Simulation summary

Crystal  Space group  Method  Remark  Result
tetragonal Mn2FeS3  P4/nmm, No. 129  PBEsol  -  unit cell volume (12 atoms) 184.6 Å³
AlB2-type CaGa2  -  LDA  doubtful: it relaxed to a cell whose proportions differ from the given one's by over 8%  unit-cell volume (3 atoms) 61.55 Å³; volume per atom 20.52 Å³
trigonal Sn5Ge11  P3m1, No. 156  PET-OMat-S (machine-learned potential)  -  unit cell volume 445.3 Å³; number of formula units Z 1
rhombohedral TaAl5  R-3c, No. 167  LDA  -  unit cell volume (hexagonal axes, Z = 6) 560.6 Å³
orthorhombic KGdBeSe3  Cmcm, No. 63  r2SCAN+rVV10  -  cell volume (24 atoms) 627.4 Å³; volume per atom 26.14 Å³
tetragonal La8RhGe5  I-4, No. 82  r2SCAN  -  cell volume 815.4 Å³; number of formula units Z 2
monoclinic Pt2NiAgTi8  P2/m, No. 10  PBEsol  -  cell volume V 184.1 Å³; number of atoms in the cell 12
monoclinic Sr2Y4Cu2Fe2O13  C2/c, No. 15  r2SCAN+U  -  volume of the unit cell 1174 Å³; number of atoms in the cell 92
orthorhombic KGaSnSe4  I222, No. 23  rVV10  -  unit cell volume (Z = 2) 438.3 Å³; volume per atom 31.31 Å³
AlPS4  P222  optB86b-vdW  -  unit cell volume 299.0 Å³; number of atoms in the cell 12
cubic LuIn3  Pm-3m, No. 221  PBEsol  -  cell volume (Z = 1) 92.37 Å³
NiAs-type magnesium monosulfide  -  LDA  -  cell volume (4 atoms) 69.00 Å³